compound  symmetry  functional  result  lab value
titanium sesquioxide  Cm  r2SCAN+U  calculated energy gap 0.96 eV  Ti2O3 (R-3c): band gap = 0.1 eV
lithium cobalt iron oxide Li2CoFeO4  C2/c  r2SCAN+U shifted to the HSE06 gap  refractive index at a wavelength of 589 nm 2.39  -